Calculated properties

Ca2AgO3 (C2/m) by r2SCAN shifted to the HSE06 gap => lowest photon energy with direct absorption coefficient α_dir ≥ 10 μm⁻¹ 1.53 eV, photovoltaic efficiency limit of a 0.5 μm film from direct optical transitions 28.1 %